Simulation summary

Li4BaP2 in R-3m
functional: r2SCAN meta-GGA
cell volume (hexagonal axes, Z = 3): 403.6 Å³

ordered Zr0.5Ti0.5N in P-6m2
functional: GGA-PBE
cell volume: 43.57 Å³
number of atoms in the cell: 4